molybdenum manganese phosphide (MoMnP2) (P63/mmc)
functional: DFT-r2SCAN
energy above the ground-state hull: 3 meV/atom
atomization energy per atom: 4.54 eV/atom
electronic density of states at the Fermi level N(E_F): 0.44 per eV per atom
γ_bare: 4.12 mJ/(mol K²)
crystal density: 6.34 g/cm^3

Y-Mg compound YMg9 (P-6m2), element: Y
functional: a learned potential, harmonic, at constant volume, on a structure that the potential relaxed and DFT didn't
MLIP harmonic C_V(298 K): 237 J/(mol K)

Ti-Cu-Al compound TiCu2Al2 (I4/mmm)
functional: PBEsol+DMFT
coefficient of the T-linear term in the electronic heat capacity: 11.225 mJ/(mol K²)

BaRu(AsO4)2 (P-3)
functional: DFT-r2SCAN
vibrational entropy S_vib at T = 50 K: 29 J/(mol K)
vibrational entropy S_vib at T = 100 K: 82 J/(mol K)
vibrational entropy S_vib at T = 200 K: 180 J/(mol K)
vibrational entropy S_vib at T = 298 K: 260 J/(mol K)
vibrational entropy S_vib at T = 600 K: 434 J/(mol K)
vibrational entropy S_vib at T = 1000 K: 578 J/(mol K)